First-principles data

Ru1 S4 Y6 (space group Cmcm) / r2SCAN / EFG tensor eigenvalue Vzz for Ru: -12.6 ×10²¹ V/m² / Ru quadrupolar asymmetry parameter ηQ: 0.10 / magnitude of e²qQ/h at the Ru site: 140 MHz / frequency of the uppermost Ru NQR line: 42.0 MHz
Ga2 In1 (space group I4/mmm), +1% biaxial strain in the (001) plane / r2SCAN / cell length a: 3.416 Å